Calculated properties

AgMnO<sub>8</sub>Se<sub>2</sub> [No. 2] was studied in DFT-r2SCAN, where its magnetic moment equals 0.00 μB/atom.
Within DFT-r2SCAN, AsCeMnO [No. 129] is found to have a magnetic moment of 0.00 μB/atom.
FeO<sub>4</sub>SnZn [No. 74] was studied in r2SCAN+U, where its magnetic moment equals 0.00 μB/atom.
C<sub>2</sub>TmW [No. 62] was studied in DFT-r2SCAN (remark: 4f moments left out), where its magnetic moment equals 0.00 μB/atom.
MnS<sub>2</sub>Zn [No. 115] (in the MnZnSe<sub>2</sub> lattice) was studied in B1WC, where its magnetic moment equals 0.00 μB/atom.
Within r2SCAN+U, MgMn<sub>2</sub>O<sub>4</sub> [No. 9] is found to have a magnetic moment of 0.00 μB/atom. Measurements on MgMn2O4 (phase not stated) find a saturation moment per atom of 0.029 μB (4.2 K, approximate).
MnCu5 [Cmmm] was studied in HSEsol, where its magnetic moment equals 0.75 μB/atom.
MnInSn [Pmmm] was studied in DFT (LDA), where its magnetic moment equals 0.00 μB/atom.
HfTi2VO8 [C222] (-0.8% biaxial strain in the (100) plane) was studied in DFT-r2SCAN, where its magnetic moment equals 0.08 μB/atom.
LaY6Al2 [C2/m] was studied in DFT-r2SCAN, where its magnetic moment equals 0.00 μB/atom.
cubic CdO<sub>2</sub> [No. 205] was studied in HSEsol, where its magnetic moment equals 0.00 μB/atom.
Within DFT-r2SCAN, Cu<sub>3</sub>Fe<sub>4</sub>LaO<sub>12</sub> [No. 204] is found to have a magnetic moment of 0.70 μB/atom.
InPdU [No. 189] was studied in DFT-PBEsol, where its magnetic moment equals 0.77 μB/atom. As measured, it has a saturation moment per atom of 0.05 μB (Fe2P type, polycrystal, 4.2 K, spontaneous moment).
K<sub>2</sub>N<sub>6</sub>U<sub>3</sub> [No. 12] was studied in DFT-r2SCAN, where its magnetic moment equals 0.00 μB/atom.
Within DFT-r2SCAN, behierite (BO<sub>4</sub>Ta) is found to have a magnetic moment of 0.00 μB/atom.
Within DFT-r2SCAN, AsCu<sub>2</sub>O<sub>5</sub> [No. 7] is found to have a magnetic moment of 0.00 μB/atom.
Within DFT-r2SCAN, Al<sub>6</sub>Li<sub>8</sub>Nb<sub>9</sub>O<sub>50</sub>TaTi<sub>6</sub> [No. 1] is found to have a magnetic moment of 0.00 μB/atom.
Within DFT-r2SCAN, Sc10Tl3Sb3 [P-62m] (remark: the magnetic order is undecided) is found to have a magnetic moment of 0.09 μB/atom.
AlCu<sub>2</sub>GeMn<sub>4</sub> [No. 107] was studied in DFT-r2SCAN, where its magnetic moment equals 0.00 μB/atom.
Within optB86b-vdW, ilmenite-type Cl<sub>3</sub>MnNa is found to have a magnetic moment of 1.00 μB/atom.
Within DFT-r2SCAN, Sc3Se4 [C2/m] is found to have a magnetic moment of 0.00 μB/atom.
Within DFT-r2SCAN, CP<sub>2</sub>Sc<sub>6</sub> [No. 14] is found to have a magnetic moment of 0.18 μB/atom.
Ni3Fe2V(PO4)6 [R3] was studied in r2SCAN+U, where its magnetic moment equals 0.14 μB/atom.
Within DFT-HSE06, BFe<sub>6</sub>P<sub>2</sub> [No. 189] (ferromagnetic) is found to have a magnetic moment of 1.65 μB/atom.